| Crystal | Symmetry | Method | Result |
|---|---|---|---|
| Pb2CaCl6 | I4/mmm | PBE | volume of the conventional unit cell 550.6 Å³; number of atoms in the cell 18; volume per atom 30.59 Å³ |
| Cr2FeGeN | Pmm2 | r2SCAN | volume of the conventional unit cell 61.25 Å³; number of formula units Z 1; volume per atom 12.25 Å³ |
| FeCo3Ga2 | P4/mmm | PBEsol | volume of the conventional unit cell 68.05 Å³; number of formula units Z 1; volume per atom 11.34 Å³ |
| RuCo3Si4 | R3 | MACE-MPA-0 (machine-learned potential) | volume of the conventional unit cell (hexagonal axes) 274.1 Å³; number of atoms in the cell 24 |
| α-bismuth stannate | Cc | r2SCAN | volume of the conventional unit cell (Z = 8) 1236 Å³ |
| Ca4SiGeO8 | F222 | vdW-DF3-opt2 | volume of the conventional unit cell (56 atoms) 756.8 Å³ |
| europium iron garnet (Eu3Fe5O12) | Ia-3d | HSEsol | volume of the conventional unit cell (160 atoms) 1893 Å³; volume per atom 11.83 Å³ |
| Cs2SN2 | R-3m | PBEsol | volume of the conventional unit cell (hexagonal axes, 15 atoms) 411.7 Å³ |